First-principles data

Pt<sub>3</sub>TeS<sub>3</sub>Se<sub>2</sub> (P3m1, No. 156), -1% equibiaxial strain in (0001) by DFT (LDA) -> density of states within about 0.2 eV of the Fermi level 0.199 states/eV per atom
CrPS<sub>4</sub> (P-1, No. 2) by r2SCAN+rVV10 -> formation energy -0.58 eV per atom
Ag<sub>2</sub>PtBr<sub>8</sub> (C2/m, No. 12) by r2SCAN+rVV10 -> energy above hull 77 meV/atom, cohesive energy 2.47 eV/atom, density 5.10 g/cm³, formation energy with spin-orbit coupling -0.257 eV/atom
K<sub>2</sub>ScIO<sub>6</sub> (R-3m, No. 166) by DFT (r2SCAN) -> electrons per atom (filled shells, K 3p) 6.0, band centre from the valence band top (filled shells, K 3p) -11.60 eV, electrons per atom (filled shells, Sc 3d) 1.2, band centre from the valence band top (filled shells, Sc 3d) -3.15 eV, electrons per atom (filled shells, I 5p) 1.4, band centre from the valence band top (filled shells, I 5p) -6.30 eV
PbCd<sub>3</sub>S<sub>4</sub> (Pm, No. 6) by DFT-PBEsol -> hole mass (harmonic mean over directions) 0.843 m_e
Fe<sub>11</sub>Co<sub>5</sub> (P4/mmm, No. 123) by DFT-PBEsol -> mean spin polarisation of a current that phonons alone scatter 84 %, largest spin polarisation along any direction of a current that phonons alone scatter 85 %, size of the mean spin polarisation of a current that phonons alone scatter 84 %, phonon-limited resistivity at 300 K along the best direction 3.57 μΩ cm
BaIn2Te4 (Cccm) by hybrid DFT (HSE06) -> formation energy -0.95 eV per atom
ordered Cs<sub>0.25</sub>Na<sub>0.75</sub>GaSb<sub>4</sub> (Pm, No. 6) by r2SCAN+rVV10 -> magnetic moment 0.00 μB per atom
La<sub>2</sub>PdIn (P4/mmm, No. 123) by DFT (r2SCAN) -> elastic constant (C11) 78.2 GPa, elastic constant (C12) 42.8 GPa, elastic constant (C13) 52.3 GPa, elastic constant (C33) 79.2 GPa, elastic constant (C44) 17.5 GPa, elastic constant (C66) 22.2 GPa
BaY2PtO5 (P4/mbm) by DFT (r2SCAN) -> rms displacement along one axis at 0 K (Ba) 0.037 Å, rms displacement along one axis at 0 K (Y) 0.035 Å, rms displacement along one axis at 0 K (Pt) 0.027 Å, rms displacement along one axis at 0 K (O) 0.060 Å
La<sub>2</sub>Y<sub>3</sub>Ni<sub>2</sub> (C2/m, No. 12) by DFT (r2SCAN) -> elastic constant (C11) 71.3 GPa, elastic constant (C12) 27.5 GPa, elastic constant (C13) 27.1 GPa, elastic constant (C22) 81.6 GPa, elastic constant (C23) 20.7 GPa, elastic constant (C33) 67.9 GPa
IrGaGe<sub>2</sub> (Cmcm, No. 63) by DFT (r2SCAN) -> field gradient Vzz (Ga) 15.8 ×10²¹ V/m², field gradient's asymmetry (Ga) 0.48, quadrupole coupling size (Ga) 65.3 MHz, highest NQR line (Ga) 33.9 MHz, field gradient Vzz (Ge) 5.28 ×10²¹ V/m², field gradient's asymmetry (Ge) 0.45